Computed values

We ran r²SCAN on RaHfS₃ in I4/mcm and found that its high-frequency dielectric constant is 7.77.
We ran r²SCAN on KGeIO₆ in P312 and found that its high-frequency dielectric constant is 2.90, its frequency of the softest optical mode at the Brillouin-zone center is 108 cm-1, its top of the phonon spectrum at Γ with the LO–TO correction applied is 748 cm-1 and its mean infrared-active phonon frequency is 199 cm-1.